Computed values

HSE06+D3(BJ) run on W3MoS4O4 (Pm) finished: volume of the conventional unit cell = 166.4 Å³, number of formula units Z = 1, volume per atom = 13.87 Å³
DFT (PBEsol) run on Se (Pm-3m) finished: volume of the conventional unit cell = 21.66 Å³, number of atoms in the cell = 1
DFT (PBEsol) run on HfZr2TiC2N2 (C2/m) finished: volume of the conventional unit cell = 184.6 Å³, number of atoms in the cell = 16
r2SCAN+rVV10 run on ScOI (P4/nmm) finished: volume of the conventional unit cell (6 atoms) = 124.9 Å³
DFT (PBE) run on orthorhombic N2TaV (Amm2, #38) finished: volume of the conventional unit cell (16 atoms) = 158.3 Å³
DFT-LDA run on VNi (P4/nmm) finished: volume of the conventional unit cell = 45.25 Å³, number of atoms in the cell = 4, volume per atom = 11.31 Å³
PET-OMat-S (machine-learned potential) run on cubic As4Ge3 (P-43m, #215) finished: volume of the conventional unit cell (7 atoms) = 169.3 Å³, volume per atom = 24.19 Å³
PBEsol+D3(BJ) run on hexagonal AsKZn (P-6m2, #187) finished: volume of the conventional unit cell (3 atoms) = 73.53 Å³
DFT (r2SCAN) run on NaMgF3 (Cmcm) finished: volume of the conventional unit cell = 218.0 Å³, number of formula units Z = 4, volume per atom = 10.90 Å³
DFT (PBEsol) run on rhombohedral Os3P2Ti2 (R3m, #160) finished: volume of the conventional unit cell (hexagonal axes, 21 atoms) = 300.3 Å³
hybrid DFT (HSE06) run on tetragonal Ag2Li2S4Ti (I-42m, #121) finished: volume of the conventional unit cell = 383.4 Å³, number of formula units Z = 2
SevenNet-0 (machine-learned potential) run on monoclinic CdGe2PbRh2 (Cm, #8) finished: volume of the conventional unit cell (12 atoms) = 224.9 Å³